First-principles data

1. LiNdTiO4 (P4/nmm): hybrid DFT (HSE06) (remark: 4f levels left out) calculated band-gap energy 4.07 eV
2. NaLaLiInCl6 (R3): hybrid DFT (HSE06) (remark: doubtful: the cell and its end members may not have kept one structure) energy relative to the composition-weighted average of NaLaIn2Cl6 and NaLaLi2Cl6 in their R3 forms 28.53 meV atom⁻¹
3. BaSr3Si2 (Pmc2_1): DFT (r2SCAN) Si rms displacement from equilibrium along a, ⟨u_a²⟩^(1/2), at 298 K 0.121 Å, b-axis RMS displacement of Si at 298 K 0.117 Å, 298 K rms displacement ⟨u_c²⟩^(1/2) of silicon atoms 0.124 Å
4. Ta5Cr2C5 (I4/mmm): DFT (r2SCAN) crystallographic density Dx 12.85 g/cm^3, energy relative to competing phases 21 meV atom⁻¹, cohesive energy Ec 7.62 eV/atom, N(EF) 0.35 per eV per atom
5. BaTeS3 (Pnma), P substituting for S (PS), site 8d at 0.12 0.51 0.84: hybrid DFT (HSE06) (0/-1) charge transition level above the VBM 1.31 eV, (0/-1) charge transition level below the CBM 1.37 eV
6. Ta5RuRh4 (P4/mmm): DFT (r2SCAN) Fermi-level DOS projected onto Ta 5d orbitals (per eV per Ta atom) 0.97, Fermi-level DOS projected onto Ru 4d orbitals (per eV per Ru atom) 0.78, Fermi-level DOS projected onto Rh 4d orbitals (per eV per Rh atom) 0.41
7. V2Rh3 (Immm): DFT (r2SCAN) volume per atom 13.5 A^3/atom
8. Cd5Ga2Se8 (I-4m2): hybrid DFT (HSE06) calculated band-gap energy 1.78 eV
9. ThRu4Sb12 (Im-3): DFT (r2SCAN) quadrupole asymmetry parameter for antimony 0.32, magnitude of e²qQ/h at the Sb site 261 MHz, highest nuclear quadrupole resonance frequency of antimony 76.8 MHz
10. NbB2(10-11) (P6/mmm)/SnF3(110) (Fm-3m): r²SCAN+rVV10 (remark: this method failed a lab check: work of separation) work of interfacial separation 1.05 J/m²
11. Ag3PdF8 (R-3m): hybrid DFT (HSE06) calculated Eg (one spin channel) 2.34 eV
12. Nb12Cu3Pb (Fm-3): rVV10 calculated band-gap energy 0.00 eV